DFT results

| Crystal | Space group | Method | Cell volume [Å³] | Number of atoms in the cell | Volume per atom [Å³] |
|---|---|---|---|---|---|
| CsPb | C2/c | DFT (r2SCAN) | 1641 | 32 | 51.28 |